DFT results

According to r2SCAN meta-GGA, orthorhombic Ba4Hf3TiO12 (Amm2) (at 300 K) has a κ_L along a in a single 100 nm grain of 3.2 W/mK, an intragrain lattice thermal conductivity along b for a grain size of 100 nm of 5.0 W/mK and a c-axis lattice thermal conductivity of a single 100 nm grain of 4.8 W/mK.
According to HSE06 hybrid DFT, hexagonal SrO (P6_3/mmc) has a D_calc of 5.104 g/cm3, a mean nearest-neighbour distance of 2.567 Å, a cell parameter a of 3.545 Å, a unit cell dimension c of 6.196 Å and an average distance d_avg from Sr to the 6 nearest atoms of 2.567 Å. Experiment gives SrO (cubic, Fm-3m) a density of 4.99 g/cm³ (single crystal, 300 K).
According to HSE06 hybrid DFT, the (100) surface of BaSc2Si3O10 (P21/m) (ending in 2 O over O, from the bulk band edges) has a surface electron affinity of 0.80 eV.
According to r²SCAN with HSE06 band edges, crystalline HfC on an a-HfO2 substrate (remark: a learned potential made the glass; doubtful) has an E_F − E_v at the interface of 3.445 eV.
According to r²SCAN+U, LaCu3Cr4O12 (Im-3) has an energy above the hull (EAH) of 0.0 meV/atom and a D_calc of 6.18 g/cm3.
According to DFT (PBEsol), a neutral Ti vacancy (site 1 of 3) in HfZrTi3N5 (I4mm) (50-atom cell) has a DOS within ~0.4 eV of E_F of 0.369 states/eV per atom.
According to DFT (PBEsol), monoclinic Na3Mn2SbO6 (C2/m) has a net magnetization of 0.00 Bohr magnetons per atom.
According to r2SCAN meta-GGA, the (211) tetragonal Ni2W(CN)8 surface (I4/mcm) (outermost layer C, subsurface N, C and C, from the bulk band edges) has a surface ionization potential of 5.96 eV.
At the r²SCAN+rVV10 level, amorphous Sb40Se60 (remark: a learned potential made the glass) shows a mean Born charge of Sb of 3.18 e and a mean Born charge of Se of -2.12 e.
According to HSE06 + spin-orbit coupling, electrons in KZn(CO3)F (P-6c2) has a thermopower S with 1e+18 carriers/cm³ at 600 K of -515 μV K⁻¹, a thermopower S with 1e+19 carriers/cm³ at 600 K of -318 μV K⁻¹ and a thermopower S with 1e+20 carriers/cm³ at 600 K of -140 μV K⁻¹.
At the r2SCAN meta-GGA level, orthorhombic Ca4AgGa3 (Pmm2) shows a zz component of the Ag electric-field-gradient tensor in its principal axis system of 11.7 ×10²¹ V/m² and a η_Q(Ag) of 0.37.
According to r²SCAN+rVV10, AsP (C2/m) has a Fermi-level density of states of 0.057 per eV per atom.